Computed values

Within r²SCAN+rVV10, C₅NCl₅ (Pc, No. 7) is found to have an energy above the convex hull of 77 meV per atom, an atomisation energy per atom of 4.65 eV per atom and a calculated density of 2.12 g/cm^3.
Within r2SCAN, AlBiO₃ (P2₁/c, No. 14) is found to have an energy above the convex hull of 103 meV per atom, an atomisation energy per atom of 5.09 eV per atom, a calculated density of 6.80 g/cm^3 and a formation energy with SOC of -2.122 eV per atom. In experiments on AlBiO3 (perovskite, R3c), the density is 8.201 g/cm³ (from unit-cell volume).
Nb₃NaCl₈ (R3̄m, No. 166) was studied in r2SCAN, where its energy above the convex hull equals 35 meV per atom, its atomisation energy per atom equals 4.16 eV per atom and its calculated density equals 3.44 g/cm^3.
FeBaTeO₆ (C2, No. 5) was studied in r2SCAN, where its energy above the convex hull equals 0.0 meV per atom, its atomisation energy per atom equals 4.68 eV per atom, its calculated density equals 5.18 g/cm^3 and its formation energy with SOC equals -1.784 eV per atom.